Calculated properties

We ran r²SCAN's bands fitted to HSE06's (with spin-orbit coupling) on La2GeTe (space group R-3m) and found that its E_g used (HSE06+SOC, < 0 for band overlap) is -0.37 eV.